Computed values

Crystal & Symmetry & Functional & Result \\
\hline
tetragonal Sr$_{2}$IrPt$_{3}$Ge$_{4}$ & P-4m2, #115 & r2SCAN meta-GGA & main component V$_{zz}$ of the EFG tensor at Sr 1.80 ×10²¹ V/m²; EFG asymmetry (Sr) 0.34; magnitude of C$_{Q}$(Sr) 13.3 MHz; highest Sr NQR frequency 2.20 MHz \\
monoclinic Al$_{2}$SeSBr$_{2}$ & Cm, #8 & r²SCAN+rVV10 & main component V$_{zz}$ of the EFG tensor at Se 4.79 ×10²¹ V/m²; EFG asymmetry (Se) 0.44; main component V$_{zz}$ of the EFG tensor at S -4.64 ×10²¹ V/m²; EFG asymmetry (S) 0.83; magnitude of C$_{Q}$(S) 7.78 MHz; highest S NQR frequency 4.31 MHz \\
rhombohedral Zn$_{3}$SnSb$_{3}$ & R-3, #148 & r²SCAN+rVV10 & main component V$_{zz}$ of the EFG tensor at Sb 4.91 ×10²¹ V/m²; EFG asymmetry (Sb) 0.73; magnitude of C$_{Q}$(Sb) 64.4 MHz; highest Sb NQR frequency 17.8 MHz \\
orthorhombic Sc$_{5}$Se$_{4}$S & Immm, #71 & r2SCAN meta-GGA & main component V$_{zz}$ of the EFG tensor at S 1.36 ×10²¹ V/m²; EFG asymmetry (S) 0.78; magnitude of C$_{Q}$(S) 2.28 MHz; highest S NQR frequency 1.25 MHz \\
RaZn2P2 & I4/mmm & r2SCAN meta-GGA & main component V$_{zz}$ of the EFG tensor at Ra -8.23 ×10²¹ V/m²; EFG asymmetry (Ra) 0.00; main component V$_{zz}$ of the EFG tensor at Zn -0.21 ×10²¹ V/m²; EFG asymmetry (Zn) 0.00; magnitude of C$_{Q}$(Zn) 0.609 MHz; highest Zn NQR frequency 0.183 MHz \\
MgTi5Ir6 & Immm & r2SCAN meta-GGA & main component V$_{zz}$ of the EFG tensor at Mg 0.11 ×10²¹ V/m²; EFG asymmetry (Mg) 0.84; magnitude of C$_{Q}$(Mg) 0.518 MHz; highest Mg NQR frequency 0.141 MHz \\
Er2FeSi2 & C2/m & r2SCAN meta-GGA & main component V$_{zz}$ of the EFG tensor at Fe 3.19 ×10²¹ V/m²; EFG asymmetry (Fe) 0.89 \\
Au2CuAl & C2/m & r2SCAN meta-GGA & main component V$_{zz}$ of the EFG tensor at Cu -1.02 ×10²¹ V/m²; EFG asymmetry (Cu) 0.27; magnitude of C$_{Q}$(Cu) 5.42 MHz; highest Cu NQR frequency 2.74 MHz; main component V$_{zz}$ of the EFG tensor at Al -0.51 ×10²¹ V/m²; EFG asymmetry (Al) 0.51 \\
rhombohedral MgScSe$_{2}$ & R-3m, #166 & r2SCAN meta-GGA & main component V$_{zz}$ of the EFG tensor at Mg 0.01 ×10²¹ V/m²; main component V$_{zz}$ of the EFG tensor at Sc -0.27 ×10²¹ V/m²; EFG asymmetry (Sc) 0.00; magnitude of C$_{Q}$(Sc) 1.46 MHz; highest Sc NQR frequency 0.313 MHz; main component V$_{zz}$ of the EFG tensor at Se 2.00 ×10²¹ V/m² \\
monoclinic Au$_{2}$SiTe$_{3}$ & Cc, #9 & r²SCAN+rVV10 & main component V$_{zz}$ of the EFG tensor at Si -1.65 ×10²¹ V/m²; EFG asymmetry (Si) 0.85 \\
TlCuZrTe2S & Cmcm & r²SCAN+rVV10 & main component V$_{zz}$ of the EFG tensor at Tl -10.5 ×10²¹ V/m²; EFG asymmetry (Tl) 0.29; main component V$_{zz}$ of the EFG tensor at Cu 3.02 ×10²¹ V/m²; EFG asymmetry (Cu) 0.81; magnitude of C$_{Q}$(Cu) 16.1 MHz; highest Cu NQR frequency 8.86 MHz \\
orthorhombic VCrFe$_{2}$ & Cmm2, #35 & r2SCAN meta-GGA & main component V$_{zz}$ of the EFG tensor at V 1.93 ×10²¹ V/m²; EFG asymmetry (V) 0.03; magnitude of C$_{Q}$(V) 2.43 MHz; highest V NQR frequency 0.521 MHz; main component V$_{zz}$ of the EFG tensor at Cr -0.55 ×10²¹ V/m²; EFG asymmetry (Cr) 0.53 \\
tetragonal Rb$_{2}$TeCl$_{2}$F$_{4}$ & I4/mmm, #139 & r²SCAN+rVV10 & main component V$_{zz}$ of the EFG tensor at Cl 12.7 ×10²¹ V/m²; EFG asymmetry (Cl) 0.00; magnitude of C$_{Q}$(Cl) 25.0 MHz; highest Cl NQR frequency 12.5 MHz; main component V$_{zz}$ of the EFG tensor at F 8.88 ×10²¹ V/m²; EFG asymmetry (F) 0.07 \\
La2MgZnS5 & Cmc21 & r2SCAN meta-GGA & main component V$_{zz}$ of the EFG tensor at Mg -0.62 ×10²¹ V/m²; EFG asymmetry (Mg) 0.67; magnitude of C$_{Q}$(Mg) 2.99 MHz; highest Mg NQR frequency 0.835 MHz; main component V$_{zz}$ of the EFG tensor at Zn 6.00 ×10²¹ V/m²; EFG asymmetry (Zn) 0.18 \\
ZrTi2Se4 & C2/m & r2SCAN meta-GGA & main component V$_{zz}$ of the EFG tensor at Zr -9.45 ×10²¹ V/m²; EFG asymmetry (Zr) 0.39; magnitude of C$_{Q}$(Zr) 40.2 MHz; highest Zr NQR frequency 11.7 MHz; main component V$_{zz}$ of the EFG tensor at Ti -2.62 ×10²¹ V/m²; EFG asymmetry (Ti) 0.32 \\
hexagonal Hf$_{3}$Zr$_{3}$AlSb$_{2}$ & P-62m, #189 & r2SCAN meta-GGA & main component V$_{zz}$ of the EFG tensor at Sb 1.85 ×10²¹ V/m²; EFG asymmetry (Sb) 0.00; magnitude of C$_{Q}$(Sb) 24.3 MHz; highest Sb NQR frequency 7.30 MHz \\
B27 TiSi & - & r2SCAN meta-GGA & main component V$_{zz}$ of the EFG tensor at Ti 0.71 ×10²¹ V/m²; EFG asymmetry (Ti) 0.86; magnitude of C$_{Q}$(Ti) 4.24 MHz; highest Ti NQR frequency 0.835 MHz; main component V$_{zz}$ of the EFG tensor at Si -1.27 ×10²¹ V/m²; EFG asymmetry (Si) 0.43 \\
La2Zn5Al3 & P-4m2 & r2SCAN meta-GGA & main component V$_{zz}$ of the EFG tensor at La 5.83 ×10²¹ V/m²; EFG asymmetry (La) 0.20; magnitude of C$_{Q}$(La) 29.1 MHz; highest La NQR frequency 6.20 MHz \\
orthorhombic Cs2 S4 Ti1 Zn1 & Fddd & r²SCAN+rVV10 & main component V$_{zz}$ of the EFG tensor at Cs 3.75 ×10²¹ V/m²; EFG asymmetry (Cs) 0.38; magnitude of C$_{Q}$(Cs) 0.311 MHz; highest Cs NQR frequency 0.066 MHz; main component V$_{zz}$ of the EFG tensor at Zn -2.65 ×10²¹ V/m²; EFG asymmetry (Zn) 0.03 \\
tetragonal Ta$_{5}$Ga$_{2}$Sn & I4/mcm, #140 & r2SCAN meta-GGA & main component V$_{zz}$ of the EFG tensor at Ga 4.45 ×10²¹ V/m²; EFG asymmetry (Ga) 0.59; magnitude of C$_{Q}$(Ga) 18.4 MHz; highest Ga NQR frequency 9.72 MHz; main component V$_{zz}$ of the EFG tensor at Sn 5.58 ×10²¹ V/m²; EFG asymmetry (Sn) 0.00 \\
monoclinic La$_{6}$Ge$_{2}$PN & P2$_{1}$/c, #14 & r²SCAN+rVV10 & main component V$_{zz}$ of the EFG tensor at Ge -4.20 ×10²¹ V/m²; EFG asymmetry (Ge) 0.96; magnitude of C$_{Q}$(Ge) 19.9 MHz; highest Ge NQR frequency 3.05 MHz; main component V$_{zz}$ of the EFG tensor at P -0.94 ×10²¹ V/m²; EFG asymmetry (P) 0.42 \\
tetragonal LaNi$_{2}$Sb$_{2}$ & P4/nmm, #129 & r2SCAN meta-GGA & main component V$_{zz}$ of the EFG tensor at La 1.61 ×10²¹ V/m²; EFG asymmetry (La) 0.00; magnitude of C$_{Q}$(La) 8.03 MHz; highest La NQR frequency 1.72 MHz \\
KAgO & I4/mmm & r2SCAN meta-GGA & main component V$_{zz}$ of the EFG tensor at K -2.82 ×10²¹ V/m²; EFG asymmetry (K) 0.89; magnitude of C$_{Q}$(K) 4.11 MHz; highest K NQR frequency 2.31 MHz; main component V$_{zz}$ of the EFG tensor at Ag -22.3 ×10²¹ V/m²; EFG asymmetry (Ag) 0.14 \\
orthorhombic Sc$_{2}$FeRu$_{2}$Rh$_{3}$B$_{2}$ & Pbam, #55 & r2SCAN meta-GGA & main component V$_{zz}$ of the EFG tensor at Ru -4.46 ×10²¹ V/m²; EFG asymmetry (Ru) 0.82; magnitude of C$_{Q}$(Ru) 49.7 MHz; highest Ru NQR frequency 13.5 MHz; main component V$_{zz}$ of the EFG tensor at B 0.38 ×10²¹ V/m²; EFG asymmetry (B) 0.16 \\
orthorhombic Y$_{3}$Ga$_{2}$Al & Pnma, #62 & r2SCAN meta-GGA & main component V$_{zz}$ of the EFG tensor at Al 0.78 ×10²¹ V/m²; EFG asymmetry (Al) 0.27; magnitude of C$_{Q}$(Al) 2.75 MHz; highest Al NQR frequency 0.814 MHz \\
orthorhombic K$_{2}$LaBr$_{5}$ & Pnma, #62 & r²SCAN+rVV10 & main component V$_{zz}$ of the EFG tensor at K 0.75 ×10²¹ V/m²; EFG asymmetry (K) 0.90; magnitude of C$_{Q}$(K) 1.10 MHz; highest K NQR frequency 0.620 MHz; main component V$_{zz}$ of the EFG tensor at La -5.28 ×10²¹ V/m²; EFG asymmetry (La) 0.92 \\
AgCu2TeO6 & C2/c & r²SCAN+U & main component V$_{zz}$ of the EFG tensor at Ag 8.49 ×10²¹ V/m²; EFG asymmetry (Ag) 0.27; main component V$_{zz}$ of the EFG tensor at Cu -16.4 ×10²¹ V/m²; EFG asymmetry (Cu) 0.38; magnitude of C$_{Q}$(Cu) 87.0 MHz; highest Cu NQR frequency 44.6 MHz \\
tetragonal BaLaMg$_{2}$ & P4/mmm, #123 & r2SCAN meta-GGA & main component V$_{zz}$ of the EFG tensor at Ba -4.27 ×10²¹ V/m²; EFG asymmetry (Ba) 0.00; magnitude of C$_{Q}$(Ba) 24.4 MHz; highest Ba NQR frequency 12.2 MHz \\
monoclinic Cu$_{2}$Cr$_{2}$O$_{7}$ & C2/c, #15 & r²SCAN+U & main component V$_{zz}$ of the EFG tensor at Cu 12.4 ×10²¹ V/m²; EFG asymmetry (Cu) 0.98; magnitude of C$_{Q}$(Cu) 65.8 MHz; highest Cu NQR frequency 37.8 MHz; main component V$_{zz}$ of the EFG tensor at Cr -5.59 ×10²¹ V/m²; EFG asymmetry (Cr) 0.26 \\
TlGdCu2F8 & I422 & r²SCAN+U & main component V$_{zz}$ of the EFG tensor at Tl 7.73 ×10²¹ V/m²; EFG asymmetry (Tl) 0.00; main component V$_{zz}$ of the EFG tensor at Gd 6.23 ×10²¹ V/m²; EFG asymmetry (Gd) 0.00; magnitude of C$_{Q}$(Gd) 191 MHz; highest Gd NQR frequency 95.7 MHz \\
tetragonal Rb$_{8}$Au$_{5}$Br & I-4, #82 & r2SCAN meta-GGA & main component V$_{zz}$ of the EFG tensor at Br 1.21 ×10²¹ V/m²; EFG asymmetry (Br) 0.00; magnitude of C$_{Q}$(Br) 9.02 MHz; highest Br NQR frequency 4.51 MHz \\
monoclinic Tl$_{2}$AgPaS$_{4}$ & P2/m, #10 & r²SCAN+rVV10 & main component V$_{zz}$ of the EFG tensor at Ag -1.49 ×10²¹ V/m²; EFG asymmetry (Ag) 0.72 \\